DFT results

tetradymite (Bi2Te2S) (No. 166) was studied in rev-vdW-DF2, where its net magnetic moment equals 0.00 μB per formula unit.
Within r2SCAN+rVV10, AgBiS2 (No. 164) is found to have a total spin moment of 0.00 μB per formula unit.